| crystal | space group | functional | result |
|---|---|---|---|
| InZnScO4 | R3m | DFT (PBE) | volume of the unit cell (hexagonal axes) 274.8 Å³; number of formula units Z 3; volume per atom 13.09 Å³ |
| NbCuSe3 | R-3 | MACE-MPA-0 (machine-learned potential) | cell volume V (hexagonal axes, Z = 6) 613.0 Å³ |
| RuLaK2O6 | Fm-3m | SCAN | unit cell volume 607.3 Å³; number of atoms in the cell 40; volume per atom 15.18 Å³ |
| CaZnOS | P63mc | r2SCAN+rVV10 | unit cell volume 136.4 Å³; number of atoms in the cell 8 |